Computed values

With r2SCAN+rVV10, we obtain for AuAlS2 [Ibam] a CBM effective mass of 0.40 m₀.
With MS-PBEl, we obtain for Pb4ZnS2Se3 [R-3m, No. 166] a CBM effective mass of 0.22 m₀.
With r2SCAN meta-GGA, we obtain for Al3O3N [Pnma] a CBM effective mass of 0.39 m₀.
Calculations on YPdF6 [P-1, No. 2] with r2SCAN meta-GGA yield a CBM effective mass of 12.00 m₀.
Calculations on CsOH·2H2O [Pca21, No. 29] with r2SCAN meta-GGA yield a CBM effective mass of 0.45 m₀.
Calculations on NaSc2BiO6 [R3, No. 146] with DFT-LDA yield a CBM effective mass of 0.66 m₀.
Calculations on PbSiF6 [R-3m, No. 166] with r2SCAN meta-GGA yield a CBM effective mass of 0.85 m₀.
With r2SCAN+rVV10, we obtain for C2H3CuN4 [P21/c] a CBM effective mass of 1.50 m₀.
Calculations on Zr3Pd4Bi3As [I222, No. 23] with DFT (PBEsol) yield a CBM effective mass of 0.24 m₀.
Calculations on C13H11CdCl2NO5 [P21] with r2SCAN+rVV10 yield a CBM effective mass of 13.00 m₀.
With r2SCAN meta-GGA, we obtain for La5Si3N9 [Cmce, No. 64] a CBM effective mass of 1.80 m₀.
Calculations on Ac2GeF8 [C2, No. 5] with r2SCAN meta-GGA yield a CBM effective mass of 2.30 m₀.
With r2SCAN meta-GGA, we obtain for Ra2EuBiO6 [C2/m, No. 12] a CBM effective mass of 6.90 m₀.
With r2SCAN+U, we obtain for AgMnF4 [I41md] a CBM effective mass of 3.30 m₀.
With r2SCAN meta-GGA, we obtain for SrAgAs [P63/mmc, No. 194] a CBM effective mass of 0.03 m₀.
Calculations on K2Ag2SrCl6 [C2/m, No. 12] with r2SCAN+rVV10 yield a CBM effective mass of 0.51 m₀.
With HSE06 hybrid DFT, we obtain for Cs2K3AuO2Te [P-4m2, No. 115] (remark: doubtful) a CBM effective mass of 1.02 m₀.
Calculations on half-Heusler TiRhSb [F-43m, No. 216] with r2SCAN meta-GGA yield a CBM effective mass of 0.72 m₀.
Calculations on coesite (SiO2) (under biaxial strain of -0.8% in the (010) plane) with N12 yield a CBM effective mass of 0.52 m₀. When SiO2 (amorphous) is measured, the electron mass is 0.5 m_e (film, tunnelling effective mass, thermally grown thin oxide, Fowler-Nordheim tunnelling).
With r2SCAN+U, we obtain for Na2VO(P2O7) [P21/c] a CBM effective mass of 23.00 m₀.
With r2SCAN+D3(BJ)-ATM, we obtain for CsAg2ScP2O8 [P-3m1, No. 164] a CBM effective mass of 0.47 m₀.
Calculations on Cr2PaSbO8 [I-4m2, No. 119] with r2SCAN+U yield a CBM effective mass of 1.00 m₀.
Calculations on TlMn3(BO3)4 [C2, No. 5] with r2SCAN+U yield a CBM effective mass of 0.88 m₀.
Calculations on Cu2Mg(PO4)2 [C2, No. 5] with r2SCAN meta-GGA yield a CBM effective mass of 44.00 m₀.
With rev-vdW-DF2, we obtain for Ge3Cl4Br2 [P-3m1, No. 164] a CBM effective mass of 0.52 m₀.
Calculations on PbSiO3 [P2/c] with r2SCAN meta-GGA yield a CBM effective mass of 1.10 m₀.
Calculations on O1-NiO2 [P-3m1, No. 164] with rVV10 (remark: doubtful: it relaxed to a cell whose proportions differ from the given one's by over 8%) yield a CBM effective mass of 0.74 m₀.
With r2SCAN meta-GGA, we obtain for Ga2BAlN3As [Pm] a CBM effective mass of 0.23 m₀.
Calculations on a sheet of Sn3S4Se2 [C2/m] (1 layer) with DFT-LDA (remark: doubtful) yield a CBM effective mass of 0.31 m₀.
With HLE17, we obtain for Bi2Te3 [R3m, No. 160] a CBM effective mass of 0.14 m₀. In the lab, Bi2Te3 (tetradymite, R-3m) shows an electron mass of 0.58 m_e (density-of-states).
With r2SCAN+D3(BJ), we obtain for In2GaTeSe2 [Cm] a CBM effective mass of 0.12 m₀.
Calculations on C6H9NO6 [Cc, No. 9] with r2SCAN+rVV10 yield a CBM effective mass of 4.00 m₀.